CsHfO2F (space group P4/mmm)
functional: HSE06
magnetic moment: 0.00 μB per formula unit

Fe3Pt (space group P2/m)
functional: LDA (VWN)
remark: another spin order may be lower
total magnetic moment: 8.32 μB/formula unit

Tl3BiCl6 (space group P4_2/m)
functional: r2SCAN+rVV10
net moment per formula unit: 0.00 μB

LiRuPdSb (space group P4/nmm)
functional: r²SCAN
net moment: 0.00 μB/formula unit